{"compound": "Bi₃Te₄", "system": "I dopant on a Te site (I_{Te}) (6-fold site) in a sheet, 25% I-doped", "method": "DFT (PBEsol)", "remark": "doubtful", "work function Φ [eV]": 4.4}
{"compound": "SnSeTe", "system": "2D sheet", "method": "rev-vdW-DF2", "work function Φ [eV]": 5.6}
{"compound": "Ni₄GeSi(100) surface", "space_group": "Pmn2₁", "system": "3.7 Å thick film", "method": "r2SCAN meta-GGA", "work function Φ [eV]": 4.8}
{"compound": "IrCo₅Ni(100) surface", "space_group": "I4mm", "system": "6.3 Å thick film", "method": "BLYP", "work function Φ [eV]": 3.8}